According to PBE, MgCu2 [Fd-3m] has a volume of the unit cell of 349.2 Å³ and a number of formula units Z of 8.

At the MACE-MPA-0 (machine-learned potential) level, ordered Sn0.8Ge0.2 [I4/m] shows a volume of the unit cell of 258.2 Å³ and a number of atoms in the cell of 10.

According to non-SCC DFTB (tight binding), SiO2 [P212121] has a volume of the unit cell (24 atoms) of 324.4 Å³.

At the SG4 level, Mg5Zr2Ta2 [Immm] shows a volume of the unit cell of 377.2 Å³, a number of atoms in the cell of 18 and a volume per atom of 20.96 Å³.

At the LDA level, TiTe3 [P4/mmm] shows a volume of the unit cell (4 atoms) of 109.2 Å³.

According to r²SCAN+D3(BJ), In2S3 [R-3m] has a volume of the unit cell (hexagonal axes, Z = 3) of 335.9 Å³.

According to r²SCAN+rVV10, Tl2Mg8Te9 [Pm-3m] has a volume of the unit cell of 1868 Å³ and a number of formula units Z of 3.

At the r²SCAN level, YbCoGa5 [P4/mmm] shows a volume of the unit cell of 115.8 Å³, a number of formula units Z of 1 and a volume per atom of 16.54 Å³.